DFT results

With BEEF-vdW, we obtain for Cu5InSb in P4/mmm an electronic DOS in a window of about ±0.2 eV centered on the Fermi energy of 0.349 states/eV per atom.